Calculated properties

r2SCAN+U gives KGdMo2O8 (space group P-1) (remark: the magnetic order is undecided) a magnetic moment of 0.00 μB per formula unit.
PBE+D3 gives cubic FeV₂O₄ (remark: D3 may have made this false) a net magnetic moment of 0.00 μB/formula unit.
r2SCAN+rVV10 gives Cu3 Sb2 (space group I4/mmm, #139) a total spin moment of 0.00 μB/formula unit.
HSE06 gives beta-USi2 (space group P6/mmm) (remark: doubtful: the cells may be in different spin or electronic states, so their differences needn't come from the stated change; other calculations of this phase find no net moment) a magnetic moment of 2.46 μB per formula unit.
r2SCAN+rVV10 predicts that As1 Ba1 S3 (space group P2₁/c, #14) has a magnetic moment of 0.00 μB per formula unit.
r2SCAN gives HfMo4Sb4 (space group I4/m) a magnetic moment per formula unit of 0.00 μB.
PBEsol+SOC predicts that Rb3CrH6 (space group Fm-3m) (remark: other calculations of this phase find no net moment) has a magnetic moment per formula unit of 3.0 μB.
r2SCAN+D4 predicts that Cl13 H3 N2 Si2 (space group P1, #1) has a net magnetic moment of 0.00 μB/formula unit.
LDA gives Mo3 S4 Se4 V1 (space group P3m1, #156) a total spin moment of 0.30 μB/formula unit.
r2SCAN gives Hf2 S1 Se1 Si2 (space group P4/nmm, #129) a magnetic moment per formula unit of 0.00 μB.
vdW-DF-cx gives S5 Sb2 Ti1 (space group P2, #3) a total magnetic moment of 0.00 μB/formula unit.
r2SCAN+rVV10 gives Li3AlS3 (space group P1) a magnetic moment of 0.00 μB/formula unit.
r2SCAN gives Cu1 In1 O3 S1 Sr2 (space group P4/nmm, #129) a net moment per formula unit of 0.00 μB.
r2SCAN gives Ni3CdZn2 (space group P4/mmm) a total magnetic moment per formula unit of 0.00 μB.
r2SCAN gives Mg1 Ru1 Se4 (space group P2₁/c, #14) a magnetic moment of 0.00 μB per formula unit.
r2SCAN+rVV10 gives Cd1 Pa1 Rb2 Se4 (space group P2/m, #10) a net magnetic moment of 0.00 μB per formula unit.
r2SCAN gives FeRuIrGe (space group F-43m) a total spin moment of 4.6 μB per formula unit.
r2SCAN+rVV10 predicts that Hf2Co2SnTe (space group P-4m2) has a total magnetic moment of 0.00 μB per formula unit.
PBEsol predicts that Ba1 Ni4 (space group P3̄, #147) (remark: the magnetic order is undecided) has a total spin moment per formula unit of 2.01 μB.
r2SCAN gives Ag3 F6 Na3 O6 W2 (space group R3̄, #148) a total spin moment of 0.00 μB/formula unit.
PBEsol predicts that Li1 Y1 Zn2 (space group Fm3̄m, #225) has a total magnetization per formula unit of 0.00 μB.
HSE06 gives N5 Nb1 Ni1 Ti2 (space group C2/m, #12) a net moment per formula unit of 0.00 μB.
r2SCAN predicts that Al2 Fe1 Ir3 (space group P4/mmm, #123) has a total magnetic moment per formula unit of 4.37 μB.
r2SCAN+U predicts that Fe(OH)F2 (space group I41/amd) has a total magnetization per formula unit of 0.00 μB.
r2SCAN+rVV10 gives S4 Tc1 V1 (space group Pbcm, #57) a total magnetic moment of 0.00 μB/formula unit.
HSE06 predicts that Ge15 O48 Pb1 Ti8 (space group P1, #1) has a magnetic moment of 0.00 μB per formula unit.
PBEsol predicts that Fe1 La2 Li1 O6 (space group R3̄, #148) (remark: other calculations of this phase find no net moment) has a net moment per formula unit of 3.0 μB.
HSE06 predicts that K3 Ni2 O4 Rb1 (space group Amm2, #38) (remark: another spin order may be lower) has a magnetic moment of 4.0 μB/formula unit.
PBE predicts that Cu1 K1 Pt1 Se3 (space group Cmcm, #63) has a magnetic moment of 0.00 μB per formula unit.
PBEsol predicts that B1 W2 (space group I4/m, #87) has a net magnetic moment of 0.00 μB/formula unit.
r2SCAN predicts that Pt5 Rb1 Yb1 (space group P4/mmm, #123) has a total spin moment of 0.8 μB per formula unit.
PBE predicts that Cd1 O4 Sr1 V1 (space group I4mm, #107) (remark: another spin order may be lower) has a total magnetization per formula unit of 0.87 μB.